DFT results

## W3VS8 (Imm2)
DFT (LDA) results
unit cell volume (24 atoms): 397.5 Å³

## MgSiP2 (Pna21, no. 33)
DFT (LDA) results
unit cell volume (16 atoms): 328.0 Å³

## SnGeSSe (Pm)
rev-vdW-DF2 results
unit cell volume: 192.9 Å³
number of atoms in the cell: 8
volume per atom: 24.11 Å³

## As2S3 (C2/m, no. 12)
PBE+D3(BJ) results
unit cell volume: 409.2 Å³
number of atoms in the cell: 20

## CuGaO3 (R-3, no. 148)
DFT (r2SCAN) results
unit cell volume (hexagonal axes, 30 atoms): 287.7 Å³
volume per atom: 9.590 Å³

## YCoGeH2 (P63/mmc)
r2SCAN+rVV10 results
unit cell volume: 114.8 Å³
number of formula units Z: 2
volume per atom: 11.48 Å³

## Ca5B3C3N3 (R3m)
r2SCAN+rVV10 results
unit cell volume (hexagonal axes, 42 atoms): 627.9 Å³
volume per atom: 14.95 Å³

## Zn2SCl2 (P-3m1)
DFT (LDA) results
unit cell volume: 90.56 Å³
number of formula units Z: 1

## Sr3AgAsTe2 (P63/mmc)
r2SCAN+rVV10 results
unit cell volume (Z = 2): 438.8 Å³

## MoPt2 (Immm, no. 71)
DFT (LDA) results
unit cell volume: 87.23 Å³
number of atoms in the cell: 6

## AgCuAl (Cc)
DFT-PBEsol results
unit cell volume (Z = 4): 170.5 Å³
volume per atom: 14.21 Å³

## SrNi2Si2N (I4/mmm, no. 139)
DFT-PBEsol results
unit cell volume: 170.9 Å³
number of atoms in the cell: 12
volume per atom: 14.24 Å³